TeZr₂ (space group Pnma) was studied in r2SCAN meta-GGA, where its partial DOS of Zr 4d states at EF per eV and Zr atom equals 0.85, its partial DOS of Te 5s states at EF per eV and Te atom equals 0.010 and its partial DOS of Te 5p states at EF per eV and Te atom equals 0.058.
O vacancy in NaCa2Si3O8(OH) (space group P-1) (site 2i at 0.04 0.99 0.19, in the growth that favours it most) was studied in r2SCAN with HSE06 band edges (remark: further charges may be stable), where its energy of formation for net charge +2 with the electron chemical potential at the VBM equals -3.26 eV and its energy of formation for net charge 0 with the electron chemical potential at the VBM equals 1.95 eV.
Within PET-MAD-S 1.6+D3(BJ) (machine-learned potential), alpha′-Ga₂S₃ (space group Cc) (+2.25% shear, axes [001] and [010]) is found to have an E_strained − E_unstrained of 0.919 meV/atom and a stress in shear of 0.610 GPa.
NaAu3O4 (space group Pm-3n) was studied in r2SCAN meta-GGA, where its elastic shear modulus equals 27 GPa and its Young modulus equals 78 GPa.
Within r2SCAN meta-GGA, the V₃Rh–Si(111) interface is found to have an areal energy density of the interface of -0.37 J m⁻².
Mo₂Si₄TaTi (space group Pmm2) (under uniaxial strain of +3% in the [010] direction) was studied in HSE06 hybrid DFT, where its volume equals 14.8 Å^3/atom.
Within r2SCAN meta-GGA, Si₄Y₅ (space group P4₁2₁2) is found to have an enthalpy of formation of -0.84 eV/atom.
Within r2SCAN meta-GGA, Mg₁₅Si (space group P6̄m2) is found to have a single-crystal elastic constant C11 of 67.2 GPa, a single-crystal elastic constant C12 of 35.8 GPa, a single-crystal elastic constant C13 of 23.9 GPa, a single-crystal elastic constant C33 of 78.4 GPa and a single-crystal elastic constant C44 of 17.2 GPa.
AuCu3-type TbTl₃ was studied in r2SCAN meta-GGA (remark: not the ground state), where its average DOS within approximately ±0.2 eV of the Fermi level equals 4.030 states/eV per atom, its mean carrier speed at the Fermi energy equals 0.830 10⁵ m/s, its degree of spin polarisation around EF equals -90.13 % and its highest spin magnetic moment among all atomic sites equals 5.846 μB.
Within r2SCAN meta-GGA, AlAu₈Hf₂ (space group Immm) is found to have an Al NQCC (absolute value) of 14.0 MHz and a frequency of the uppermost Al NQR line of 4.11 MHz.
Ga₂PtRh₂ (space group P3̄m1) was studied in r2SCAN meta-GGA, where its real part of the dielectric function at 633 nm equals -2.9 and its imaginary part of the dielectric function at 633 nm equals 17.
Within sX-LDA, La₂SbTe₃(100) (space group P4/nmm) (thickness t = 8.8 Å) is found to have a surface electron affinity of 4.62 eV.
Within DFT (PBEsol), CaLa₂Zn (space group P4/mmm) is found to have an average DOS within approximately ±0.4 eV of the Fermi level of 1.226 states/eV per atom.
Within r2SCAN+rVV10, SrCa3Ni (space group P-1) is found to have a single-crystal elastic constant C11 of 30.4 GPa, a single-crystal elastic constant C12 of 11.9 GPa, a single-crystal elastic constant C13 of 9.7 GPa, a single-crystal elastic constant C22 of 39.2 GPa, a single-crystal elastic constant C23 of 12.2 GPa and a single-crystal elastic constant C33 of 41.0 GPa.
A neutral vacancy on the gold sublattice in AuCaCuGe₂ (space group I4̄m2) (25-atom supercell) was studied in DFT (PBEsol), where its average DOS within approximately ±0.4 eV of the Fermi level equals 0.385 states/eV per atom.
Within r2SCAN meta-GGA, NbZn₆Zr (space group P4/mmm) is found to have a single-crystal elastic constant C11 of 171 GPa, a single-crystal elastic constant C12 of 96.8 GPa, a single-crystal elastic constant C13 of 91.2 GPa, a single-crystal elastic constant C33 of 177 GPa, a single-crystal elastic constant C44 of 85.2 GPa and a single-crystal elastic constant C66 of 85.1 GPa.
Al₂FeO₆Sn (space group P1) was studied in r2SCAN+U, where its Néel temperature TN equals 1.6 K, its mean-field ordering temperature equals 3.5 K, its TCW equals -2.6 K, its spin wave (SW) bandwidth WSW equals 0.50 meV, its maximum spin-wave velocity equals 0.32 km/s and its lowest magnon velocity equals 0.06 km/s.
Ca₂PtRhSn₄ (space group Amm2) was studied in r2SCAN meta-GGA, where its density of states at the Fermi level with spin-orbit coupling equals 0.35 per eV per atom.
Within r2SCAN+rVV10, Rb3LaSm2S6 (space group C2/m) is found to have an average Bader volume of Rb of 27.9 Å3, an average Bader volume of La of 21.3 Å3, an average Bader volume of Sm of 18.1 Å3 and an average Bader volume of S of 34.3 Å3.
HfCr3Pt12 (space group P4/mmm) was studied in r2SCAN meta-GGA, where its enthalpy of formation equals -0.53 eV/atom.
Within r2SCAN meta-GGA, Zn (space group C2/m) is found to have a resistivity × MFP, worst axis of 11.3 ×10⁻¹⁶ Ω m².
Within r2SCAN meta-GGA, Hf2PdAl8 (space group P4/mmm) is found to have a position of the reflectivity dip of 560 nm and a reflectance at the local minimum of the reflection spectrum of 51 %.
Within r2SCAN meta-GGA, Ca4LaAg5 (space group P4/mmm) is found to have a resistivity × MFP, worst axis of 19.2 ×10⁻¹⁶ Ω m².
Within Stillinger-Weber (force field), CdSSeZn (space group Cm) ((001)-plane biaxial strain: -1%) is found to have a volume of 23.5 Å^3/atom.